Computed values

[DFT-PBE] InGaTe2 in P4/mmm, tetragonal: unit cell volume = 114.9 Å³, number of formula units Z = 1, volume per atom = 28.73 Å³
[PBE+U] MgGd4Ga12 in Im-3m: cell volume V = 687.1 Å³, number of formula units Z = 2, volume per atom = 20.21 Å³
[HSE03+SOC] ZrTiZnGa in I-4m2, tetragonal: volume of the conventional unit cell (Z = 2) = 136.6 Å³
[DFT-r2SCAN] Li4FeN2 in C2/m: volume of the unit cell = 288.7 Å³, number of atoms in the cell = 28